Te (10-10)/AlAs (100) / r2SCAN+rVV10 with HSE06 band edges / valence band discontinuity ΔEv (positive if higher in the film): 0.95 eV / conduction band discontinuity ΔEc (positive if higher in the film): -0.62 eV